Computed values

half-Heusler TiCoSb (space group F-43m) by r2SCAN+rVV10 => magnetic moment 0.00 μB/formula unit
Mn3Fe2Co3 (space group Pmm2) by v2-sregTM (remark: doubtful; another spin order may be lower) => magnetic moment 1.67 μB per formula unit
Li10AuN3 (space group P-6m2) by r2SCAN+rVV10 => net moment per formula unit 0.00 μB
PdTe4 (space group R-3m) by r2SCAN+rVV10 => total spin moment 0.00 μB/formula unit
Ta2O5 (space group I41/amd) by DFT (r2SCAN) => net magnetic moment per f.u. 0.00 μ_B
CsCrBr3 (space group C2/c) by r2SCAN+U+rVV10 => magnetic moment 0.00 μB per formula unit
Ca16MnSn15O48 (space group P-1) by r2SCANh (remark: the magnetic order is undecided) => total magnetic moment per formula unit 3.00 μB
LiBI4 (space group I-4) by r2SCAN+rVV10 => magnetic moment 0.00 μB per formula unit
Rb2AsSe2 (space group C2/m) by HSE06+D3 => net magnetic moment 0.00 μB/formula unit
Y5FeRh4H30 (space group R-3m) by DFT (PBEsol) (remark: the magnetic order is undecided) => net magnetic moment 0.94 μB per formula unit
BaGa2Sb2O7 (space group R32) by r2SCAN+rVV10 => total magnetic moment 0.00 μB per formula unit
BaPbUCoO6 (space group P4/nmm) by TM (remark: doubtful; another spin order may be lower) => magnetic moment per formula unit 2.55 μB
SrAg2IrF8 (space group P2/m) by optPBE-vdW (remark: another spin order may be lower) => magnetic moment 0.94 μB/formula unit
ZnMo2O4 (space group C2/c) by r2SCAN+U => net magnetic moment 0.00 μB per formula unit
NiGa2S4 (space group C2/m) by TPSS => total spin moment per formula unit 0.00 μB
Tm2SnS5 (space group Imm2) by DFT (r2SCAN) (remark: 4f moments left out) => magnetic moment 0.00 μB/formula unit